SrCa5Mg6 [#65] was studied in r2SCAN, where its energy above the convex hull equals 31 meV per atom, its cohesion energy equals 1.94 eV atom⁻¹, its N(E_F) equals 0.79 per eV per atom, its Sommerfeld parameter γ from the bare DOS at E_F equals 22.3 mJ/(mol K²) and its crystal density equals 1.86 g/cm³.

Within r2SCAN, Ca3NiPt8 [#166] is found to have an energy above the convex hull of 53 meV per atom, a cohesion energy of 5.45 eV atom⁻¹, a N(E_F) of 0.56 per eV per atom, a Sommerfeld parameter γ from the bare DOS at E_F of 15.7 mJ/(mol K²), a crystal density of 13.49 g/cm³ and a ΔE_f with SOC of -0.733 eV atom⁻¹.

ScTeSe [#63] was studied in r2SCAN+rVV10, where its energy above the convex hull equals 68 meV per atom, its cohesion energy equals 4.57 eV atom⁻¹, its N(E_F) equals 0.20 per eV per atom, its Sommerfeld parameter γ from the bare DOS at E_F equals 1.41 mJ/(mol K²), its crystal density equals 5.26 g/cm³ and its ΔE_f with SOC equals -1.428 eV atom⁻¹.

Within r2SCAN, Sc2Fe2Al [#71] is found to have an energy above the convex hull of 133 meV per atom, a cohesion energy of 4.35 eV atom⁻¹, a N(E_F) of 0.65 per eV per atom, a Sommerfeld parameter γ from the bare DOS at E_F of 7.70 mJ/(mol K²) and a crystal density of 4.48 g/cm³.

Within r2SCAN, TiIrCu [#63] is found to have an energy above the convex hull of 99 meV per atom, a cohesion energy of 5.77 eV atom⁻¹, a N(E_F) of 0.74 per eV per atom, a Sommerfeld parameter γ from the bare DOS at E_F of 5.22 mJ/(mol K²), a crystal density of 11.62 g/cm³ and a ΔE_f with SOC of -0.535 eV atom⁻¹.

PaIrAl5 [#123] was studied in r2SCAN, where its energy above the convex hull equals 0.0 meV per atom, its cohesion energy equals 5.10 eV atom⁻¹, its N(E_F) equals 0.65 per eV per atom, its Sommerfeld parameter γ from the bare DOS at E_F equals 10.71 mJ/(mol K²), its crystal density equals 7.25 g/cm³ and its ΔE_f with SOC equals -0.616 eV atom⁻¹.

Within r2SCAN, Pd12GaBi3 [#123] is found to have an energy above the convex hull of 16 meV per atom, a cohesion energy of 3.97 eV atom⁻¹, a N(E_F) of 0.48 per eV per atom, a Sommerfeld parameter γ from the bare DOS at E_F of 18.1 mJ/(mol K²), a crystal density of 12.35 g/cm³ and a ΔE_f with SOC of -0.251 eV atom⁻¹.

Y6Si2Bi [#71] was studied in r2SCAN, where its energy above the convex hull equals 77 meV per atom, its cohesion energy equals 4.69 eV atom⁻¹, its N(E_F) equals 0.57 per eV per atom, its Sommerfeld parameter γ from the bare DOS at E_F equals 12.06 mJ/(mol K²), its crystal density equals 5.51 g/cm³ and its ΔE_f with SOC equals -0.646 eV atom⁻¹.

Y2ZrNiCu2Al3 [#38] was studied in r2SCAN, where its energy above the convex hull equals 30 meV per atom, its cohesion energy equals 4.65 eV atom⁻¹, its N(E_F) equals 0.72 per eV per atom, its Sommerfeld parameter γ from the bare DOS at E_F equals 15.21 mJ/(mol K²) and its crystal density equals 5.52 g/cm³.

Within r2SCAN, Co2NiSi [#225] is found to have an energy above the convex hull of 72 meV per atom, a cohesion energy of 4.94 eV atom⁻¹, a N(E_F) of 0.95 per eV per atom, a Sommerfeld parameter γ from the bare DOS at E_F of 9.00 mJ/(mol K²) and a crystal density of 8.01 g/cm³.

Within r2SCAN+rVV10, InSnSe [#164] is found to have an energy above the convex hull of 86 meV per atom, a cohesion energy of 3.30 eV atom⁻¹, a N(E_F) of 0.07 per eV per atom, a Sommerfeld parameter γ from the bare DOS at E_F of 0.48 mJ/(mol K²), a crystal density of 5.49 g/cm³ and a ΔE_f with SOC of -0.363 eV atom⁻¹.

Within r2SCAN, Hf2ZrNbN [#123] is found to have an energy above the convex hull of 72 meV per atom, a cohesion energy of 6.69 eV atom⁻¹, a N(E_F) of 0.54 per eV per atom, a Sommerfeld parameter γ from the bare DOS at E_F of 6.35 mJ/(mol K²), a crystal density of 10.37 g/cm³ and a ΔE_f with SOC of -0.770 eV atom⁻¹.